With PBEsol, we obtain for α-CsHF2 (space group I4/mcm) a cell volume of 287.3 Å³ and a number of atoms in the cell of 16. With PBEsol, we obtain for KNa₃Cl₄ (space group Pm3̄m) a unit-cell volume of 196.2 Å³ and a number of formula units Z of 1. Calculations on Na2ThAs2 (space group P-3m1) with PBEsol+D4+SOC yield a unit cell volume (Z = 1) of 126.6 Å³. Calculations on PuS (plutonium monosulfide) (space group R3̄m) with r2SCAN yield a unit cell volume (hexagonal axes) of 133.1 Å³ and a number of atoms in the cell of 6. With PBEsol, we obtain for Mn₂TeSe (space group R3̄m) a unit-cell volume (hexagonal axes) of 243.7 Å³ and a number of formula units Z of 3. With HSE06, we obtain for MnPt (space group Pmma) (remark: not the ground state; doubtful) a unit cell volume of 61.43 Å³ and a number of formula units Z of 2. Calculations on HfTiRuRh (space group P4mm) with r2SCAN yield a unit cell volume (Z = 1) of 63.20 Å³. With PET-OMat-S (machine-learned potential), we obtain for Ag₂AuCl₃ (space group P3̄m1) a unit-cell volume of 131.9 Å³, a number of atoms in the cell of 6 and a volume per atom of 21.99 Å³. With LDA, we obtain for GeSb₂S₄ (space group I4̄m2) a unit-cell volume (14 atoms) of 309.4 Å³. Calculations on YBO₃ (yttrium borate) (space group Pnma) with r2SCAN yield a cell volume V of 240.2 Å³ and a number of atoms in the cell of 20. Calculations on Ca₃Ni₂Ga₃ (space group C2/m) with PBEsol yield a unit cell volume (16 atoms) of 326.0 Å³ and a volume per atom of 20.37 Å³. With vdW-DF-cx, we obtain for rocksalt europium telluride (space group Fm3̄m) a conventional cell volume (Z = 4) of 264.1 Å³. With LDA, we obtain for ZrSe₃ (zirconium triselenide) (space group P2₁/m) a unit cell volume of 177.2 Å³ and a number of atoms in the cell of 8. Calculations on Ti₂HfVGe₂ (space group P4̄m2) with vdW-DF3-opt2 yield a unit cell volume of 98.23 Å³, a number of formula units Z of 1 and a volume per atom of 16.37 Å³. Calculations on ordered In₀.₅Ga₀.₅As₀.₂₅Sb₀.₇₅ (space group Pmm2) with r2SCAN yield a volume of the conventional unit cell of 242.6 Å³, a number of atoms in the cell of 8 and a volume per atom of 30.33 Å³. Calculations on Fe3Co2Ir3 (space group R-3m) with r2SCAN yield a conventional cell volume (hexagonal axes, Z = 3) of 313.2 Å³.